r2SCAN gives a neutral vacant aluminum site in Sr₁₁In₃Al₄ intermetallic [Fm3̄m] (Al-rich regime) a defect formation energy of 1.3 eV.
HSE06 predicts that MgZnSe₂ (magnesium zinc selenide) [P3m1] has a calculated minimum direct band gap of 2.78 eV, a calculated band gap including spin-orbit coupling of 2.64 eV and a calculated direct gap Eg,dir with spin-orbit coupling included of 2.64 eV.
r2SCAN predicts that a-Al₂O₃ with a MnZr metal gate (remark: a learned potential made the glass) has a work function Φ of the detached electrode of 3.333 eV and a work of adhesion Wad for rigid separation of 3.053 J m⁻².
vdW-DF3-opt1 gives V₂MoAu intermetallic [P4/mmm] a density of electronic states g(E) within roughly 0.2 eV on either side of the Fermi level of 1.137 states/eV per atom and a mean magnitude of the group velocity on the Fermi surface of 2.654 10⁵ m/s.
r2SCAN + SOC gives TiCrP (titanium chromium phosphide) [P6̄2m] an orbital magnetic moment of titanium with spins along c of -0.003 Bohr magnetons and a mL(Ti) with spins along the a direction of -0.003 Bohr magnetons.
r2SCAN+rVV10 gives RbTlCdO₂ (rubidium thallium cadmium oxide) [C2/m] a me* at 3° from a of 0.38 m₀, an electron m* (∥ b) of 0.39 m₀ and an effective electron mass at 3° to the ab-plane normal of 1.2 m₀.
r2SCAN+rVV10 predicts that Ge₂SiP₄ [Pnma] has a volume per atom of 21 A^3/atom.
HSE06 gives La2PdSi [Amm2] a volume per atom of 26 A^3/atom.
r2SCAN+rVV10 with HSE06 band edges gives Immm V3B4(001) on F-43m SiC(110) (remark: this method failed a lab check: a barrier's change between two metals on one substrate) a φBn of 0.60 eV and a φBp of 1.63 eV.
r2SCAN+U predicts that ZnCo₂SbO₆ [P1] (300 K) has an a-axis lattice thermal conductivity of 6.5 W/mK, a κL,b of 6.8 W/mK and a lattice thermal conductivity along the c axis of 5.8 W/mK.
In the lab, Fe3Pt (Cu3Au (L1_2) type, ordered, Pm-3m) shows a saturation moment per atom of 2.2 μB (extrapolated to 0 K, magnetization). r2SCAN predicts that Fe₃Pt intermetallic [Pm3̄n] has a μ0M of 2.06 T and a spin polarization ratio at the Fermi level of -50 %.
r2SCAN + SOC gives KCuZrSe₃ (potassium copper zirconium selenide) [Cmcm] (remark: The undoped crystal's own electrons and holes change the coefficient by 10 μV/K or more up to 10¹⁹ per cm³ at 600 K and up to 10¹⁹ at 900 K, and the second set's often at heavier doping and lower temperature too. Those values hang on the gap, and on giving electrons and holes the same relaxation time. r2SCAN usually makes a gap too narrow. HSE06 gives these bands a gap of 0.96 eV) a thermopower S (undoped, T = 300 K) of 146 uV/K, a thermopower S (undoped, T = 600 K) of 44 uV/K and a thermopower S (undoped, T = 900 K) of 13 uV/K.
r2SCAN predicts that Sc₃GaN₄ (scandium gallium nitride) [I4/mmm] has a lowest ω_opt(Γ) (< 0 if imaginary) of 51.84 cm⁻¹.
HSE06 + SOC predicts that the AlGaN (81.25% Al)/AlGaN (93.75% Al) heterojunction, strained to AlN (0001) (remark: this method failed a lab check: barrier for holes) has a barrier height for holes going from the first layer to the second layer of 0.049 eV.
r2SCAN predicts that Li₃BiZn₂O₆ (lithium bismuth zinc oxide) [C2/m] has an occupation n_6s per Bi atom of 1.0, a bismuth 6s band centre (filled states only, valence band top at zero) of -8.85 eV, an occupation n_6p per Bi atom of 1.1, a bismuth 6p band centre (filled states only, valence band top at zero) of -4.30 eV, an occupation n_3d per Zn atom of 10 and a zinc 3d band centre (filled states only, valence band top at zero) of -4.31 eV.
r2SCAN predicts that Sb₂SiO₅ [Cmc2₁] has a r2SCAN electronic dielectric constant of 4.26.